With HSE06+D3, we obtain for orthorhombic PbNaIF2 [Cmcm, No. 63] a computed band gap of 3.80 eV.
Calculations on hexagonal InZnLi [P-6m2, No. 187] (wavelength: 300, thickness: 10) with PBEsol, from the optical spectrum yield a plasma energy of the free electrons of 6.52 eV.
With r²SCAN, we obtain for hexagonal CdEuSi [P63mc, No. 186] a bulk modulus of 50 GPa.
Calculations on orthorhombic BrCl [Cmcm, No. 63] with r²SCAN+rVV10 yield a density of 3.41 g/cm³, an energy above competing phases of -10 meV/atom and a cohesive energy of 1.53 eV/atom.